Computed values

Calculations on substitutional F on the O site (F_O) in pucherite (BiVO4) (8d: 0.15, 0.31, 0.04) with r2SCAN with HSE06 band edges yield a zero-phonon transition energy for hole capture by the q = 0 defect of 2.55 eV, a d_FC (hole capture, initial charge state 0) of 0.91 eV, a mean energy of the phonons coupled to hole capture by a centre of charge 0 of 69 meV, a lower bound on the HR factor for hole capture at charge 0 of 13.2 and a classical NMP hole-capture barrier (initial charge state 0) of 0.74 eV.